First-principles data

- BeZnPb₂SbPAs₂ [P1, triclinic]: HSE06 cell volume V (Z = 1) 204.8 Å³, volume per atom 25.60 Å³
- InN [P6̄m2, hexagonal]: PBE volume of the unit cell (2 atoms) 26.94 Å³
- Ru₃AlGe₂ [Cmmm, orthorhombic]: r2SCAN unit cell volume (12 atoms) 160.7 Å³
- KSrRhH6 [F-43m]: r2SCAN unit cell volume (Z = 4) 462.2 Å³
- Mn2InCr3Se8 [R-3m]: r2SCAN cell volume (hexagonal axes) 948.8 Å³, number of atoms in the cell 42
- gamma-CsPbI₃: PBEsol unit cell volume 869.0 Å³, number of atoms in the cell 20
- VO [P6₃/mmc, hexagonal]: r2SCAN+U+rVV10 unit cell volume 39.52 Å³, number of atoms in the cell 4
- La₂Cu₄GeSb₃ [P4̄m2, tetragonal]: PBEsol unit cell volume (Z = 1) 202.5 Å³